- Sr2ScAlO5 (Ima2): r²SCAN volume of the unit cell 494.6 Å³, number of atoms in the cell 36
- copper germanate (CuGeO$_{3}$) (Pbam, orthorhombic): r2SCAN+U cell volume (Z = 8) 480.4 Å³
- Zn3NiTe5 (Pm): r2SCAN+rVV10 volume of the conventional unit cell (72 atoms) 1911 Å³
- Co$_{3}$Rh (P$\bar{6}$m2, hexagonal): GGA-PBEsol unit-cell volume (Z = 1) 45.59 Å³
- Mg$_{3}$RbCsSiAs$_{4}$ (P2, monoclinic): DFT-LDA cell volume 259.6 Å³, number of formula units Z 1
- In$_{2}$PtPd (P4/mmm, tetragonal): r2SCAN-L volume of the unit cell 71.80 Å³, number of formula units Z 1
- Ba2SrTlO (P4/mmm): LAK unit cell volume (Z = 1) 166.6 Å³
- Zn$_{5}$Cu (R32, rhombohedral): optB88-vdW volume of the unit cell (hexagonal axes, 18 atoms) 243.8 Å³, volume per atom 13.55 Å³